Task: estimate the r2SCAN meta-GGA result for Fe (Fm-3m) (remark: doubtful).
Answer: volume of the conventional unit cell (4 atoms) 40.20 Å³

Task: estimate the r2SCAN+rVV10 result for silver(I) iodide (P63/mmc, #194).
Answer: cell volume (Z = 2) 113.1 Å³

Q: What does DFT (PBEsol) give for Mg4Pd7Bi (P4/nmm)?
A: The unit cell volume (Z = 2) is 401.0 Å³.

Q: What does DFT (PBEsol) give for Cu4Ag5 (I4/mmm, #139)?
A: The unit cell volume (18 atoms) is 257.7 Å³.

Q: What does r2SCAN meta-GGA give for CuHoGe (P63mc, #186)?
A: The unit cell volume is 110.5 Å³ and the number of atoms in the cell is 6.

Task: estimate the r2SCAN+SOC result for LaPdGa (Imm2).
Answer: unit cell volume 263.6 Å³, number of formula units Z 4 and volume per atom 21.97 Å³

Q: What does r2SCAN meta-GGA give for Rh4HfLa2Ge3 (P-4m2, #115)?
A: The volume of the conventional unit cell (Z = 1) is 191.8 Å³ and the volume per atom is 19.18 Å³.

Q: What does optB86b-vdW give for Ba6Al4(B6O13)(B6O14)(BO3)2 (P-1)?
A: The unit cell volume is 1427 Å³ and the number of formula units Z is 2.

Task: estimate the vdW-DF result for cubic strontium titanium oxide (Pm-3m, #221).
Answer: unit cell volume 62.88 Å³ and number of formula units Z 1

Q: What does rev-vdW-DF2 give for PtHfS3Te (P3m1, #156)?
A: The conventional cell volume is 135.9 Å³, the number of formula units Z is 1 and the volume per atom is 22.64 Å³.

Task: estimate the DFT (PBEsol) result for InB3N2As2 (R3m, #160).
Answer: cell volume (hexagonal axes, Z = 3) 294.8 Å³

Task: estimate the r2SCAN meta-GGA result for Zn3HgCd2S6 (P3m1, #156).
Answer: volume of the unit cell 269.3 Å³ and number of atoms in the cell 12